DFT results

With r²SCAN, we obtain for SrCa(TeO3)2 (space group P21/m) a mean effective mass m* of the heavier charge carrier of 1.58 m_e and a heavier-to-lighter carrier mean effective mass ratio of 1.15.
Calculations on Li4AgCl5 (space group C2/m) with r2SCAN+rVV10 yield a mean effective mass m* of the heavier charge carrier of 3.30 m_e and a heavier-to-lighter carrier mean effective mass ratio of 5.50.
With r²SCAN, we obtain for Sr3SnS4 (space group R3m) a mean effective mass m* of the heavier charge carrier of 0.47 m_e.
Calculations on BaCuInSe3 (space group Cmcm) with r²SCAN yield a mean effective mass m* of the heavier charge carrier of 1.46 m_e.
Calculations on CaInI3 (space group Cmcm) with r2SCAN+rVV10 yield a mean effective mass m* of the heavier charge carrier of 1.85 m_e and a heavier-to-lighter carrier mean effective mass ratio of 3.15.
Calculations on InTeCl (space group Pnnm) with r2SCAN+rVV10 yield a mean effective mass m* of the heavier charge carrier of 1.03 m_e.
With r²SCAN, we obtain for Ba3AgAuO5 (space group C2/c) a mean effective mass m* of the heavier charge carrier of 4.55 m_e.